formula & space group & system & theory & remark & result \\
\hline
Ir2HfAl & I4/mmm & - & r2SCAN meta-GGA & - & colour parameter L* 76; a* value 7; color parameter b* 3; CIELAB chroma C* 8 \\
Cu1 O1 Sb1 Se2 Sr1 & P21/m & - & r2SCAN with spin–orbit coupling & The undoped crystal's own electrons and holes change the coefficient by 10 μV/K or more up to 10¹⁸ per cm³ at 900 K, and the second set's often at heavier doping and lower temperature too. Those values hang on the gap, and on giving electrons and holes the same relaxation time. r2SCAN usually makes a gap too narrow. HSE06 gives these bands a gap of 1.78 eV & intrinsic S(600 K) along the σ_max axis -911 uV/K; intrinsic S(900 K) along the σ_max axis -612 uV/K; undoped Seebeck coefficient along the second-best conducting direction at 600 K -155 uV/K \\
Ba1 Ga1 Ir1 & P63/mmc & - & r2SCAN meta-GGA & - & reflectivity for light of wavelength 450 nm 53 %; reflectivity for light of wavelength 550 nm 57 %; reflectivity for light of wavelength 633 nm 56 %; reflectivity for light of wavelength 650 nm 53 % \\
ZrCoRuSn & F-43m & - & r2SCAN meta-GGA & - & shortest Co–Sn bond length 2.76 Å; shortest Zr–Co bond length 2.76 Å; shortest Zr–Ru bond length 2.76 Å \\
Bi1 Sc5 Te4 & Immm & - & r2SCAN+rVV10 & - & C44 20.0 GPa; C55 74.1 GPa; C66 20.2 GPa \\
interface between erbium dihydride and InGaAs2(001) & - & - & r2SCAN meta-GGA & - & interfacial energy per unit area (γ_int) -0.37 J m-2 \\
Pn-3m SiC2N4(111) on Fddd RuAl2(001) & - & - & r2SCAN+rVV10 & - & shortest interatomic distance across the interface 2.01 Å; interfacial dipole -0.340 eV \\
Ag1 Pb1 Sm1 & Cmc21 & - & DFT (PBEsol) & - & magnetization M 1.90 μB/atom \\
Au2 Pd9 Pt1 & P4/mmm & V_Pd^× (site 1 of 4), 24-atom host supercell & HSE06 hybrid DFT & - & DOS within ~0.4 eV of E_F 0.940 states/eV per atom \\
pyrochlore Sn2Ta2O7 & - & holes & HSE06 with spin–orbit coupling & The holes are so heavy that they may hop rather than move in bands, which the calculation assumes & maximum power factor per unit relaxation time (PF/τ) at room temperature 15 ×10¹⁰ W/(m K² s); maximum power factor per unit relaxation time (PF/τ) at 600 K 12 ×10¹⁰ W/(m K² s); maximum power factor per unit relaxation time (PF/τ) at 900 K 9.7 ×10¹⁰ W/(m K² s) \\
(110) Ag1 Ca1 La1 Mg1 surface & P4mm & 5.3 Å thick & mBEEF & doubtful: it includes the strain energy of another functional's geometry & specific surface energy 0.68 J m-2 \\
ordered In0.25Ga0.5Al0.25P & P3m1 & fixed InGa2AlAs4 cell & HSEsol & - & computed E_g 1.41 eV \\